Simulation summary

formula; symmetry; system; functional; r2SCAN+G0W0 band gap with SOC [eV]; splitting between majority- and minority-spin CBMs in r²SCAN-based G0W0 with spin-orbit interaction [eV]; energy of the lowest unoccupied d level above the conduction band minimum (G0W0 on r2SCAN, with SOC) [eV]
CuCr4VS8; F-43m; start: r²SCAN; spin-polarised G₀W₀@r2SCAN (with PBEsol+U's spin-orbit coupling added); 0.88; 0.48; 0.00
V2Si2O7; P-1; start: r²SCAN; spin-polarised G₀W₀@r2SCAN (with PBEsol+U's spin-orbit coupling added); 2.59; 0.00; 0.00